DFT results

formula, symmetry, method, remark, result
trigonal N₄Ti₃W, #156, HSE06, -, cell volume (Z = 1) 94.55 Å³
double perovskite barium magnesium tungstate, -, vdW-DF-cx, -, cell volume 529.2 Å³; number of formula units Z 4
rhombohedral BrIn₂N, #160, MACE-MPA-0 (machine-learned potential), -, cell volume (hexagonal axes) 301.9 Å³; number of atoms in the cell 12
monoclinic S₄SeTeY₄, #12, PBEsol, -, cell volume 558.9 Å³; number of atoms in the cell 20
NbVWSe8, Cm, PET-MAD-S 1.6 (machine-learned potential), doubtful: it relaxed to a cell whose proportions differ from the given one's by over 8%, cell volume 726.2 Å³; number of formula units Z 2
tetragonal GaHf₂Sb₃, #115, r²SCAN+rVV10, -, cell volume (Z = 1) 131.0 Å³; volume per atom 21.84 Å³
monoclinic MgWO₄ (magnesium tungstate), #14, GAM, -, cell volume 650.3 Å³; number of atoms in the cell 24; volume per atom 27.09 Å³
orthorhombic Ge₂TiV, #25, PET-OMat-S (machine-learned potential), -, cell volume 61.67 Å³; number of formula units Z 1
L12 YAl3, Pm-3m, vdW-DF-cx, -, cell volume (4 atoms) 76.45 Å³; volume per atom 19.11 Å³
orthorhombic LiH₂PO₃ (lithium dihydrogen phosphite), #33, r²SCAN, -, cell volume 287.0 Å³; number of formula units Z 4
MgHgGe2As4, I-4, r²SCAN, -, cell volume 399.6 Å³; number of atoms in the cell 16
orthorhombic O₄SnZr, #65, LDA, -, cell volume 146.6 Å³; number of atoms in the cell 12
tetragonal K₂PdCl₄ (potassium tetrachloropalladate(II)), #123, PBEsol, -, cell volume 196.7 Å³; number of atoms in the cell 7; volume per atom 28.10 Å³
orthorhombic SrO₂ (strontium peroxide), #71, BEEF-vdW, -, cell volume (Z = 2) 96.18 Å³; volume per atom 16.03 Å³
tetragonal Al₂AsSb, #115, LDA, -, cell volume (4 atoms) 101.0 Å³
tetragonal CaIn₄Ti₂, #139, r²SCAN, -, cell volume 309.8 Å³; number of formula units Z 2
monazite-type lead selenate, -, r²SCAN+rVV10, -, cell volume (Z = 4) 354.0 Å³
RbLiCl2, P4/nmm, r²SCAN, -, cell volume 208.1 Å³; number of atoms in the cell 8
tetragonal AsBa₄ITe₂, #139, MS-PBEl, -, cell volume (16 atoms) 705.9 Å³
tetragonal LaMoN₂, #123, PET-OMat-S (machine-learned potential), -, cell volume (4 atoms) 57.45 Å³; volume per atom 14.36 Å³
trigonal Hf₅SSe₉, #156, rVV10, -, cell volume (15 atoms) 381.9 Å³
monoclinic Ba₅Bi₅Ga₂, #12, PET-OMAD-S (machine-learned potential), -, cell volume 866.7 Å³; number of formula units Z 2; volume per atom 36.11 Å³
tetragonal GeO₄Ti, #119, r²SCAN, -, cell volume (12 atoms) 131.6 Å³
orthorhombic CdSe₃Te₂Zn₄, #44, PET-OMat-S (machine-learned potential), -, cell volume 542.9 Å³; number of formula units Z 2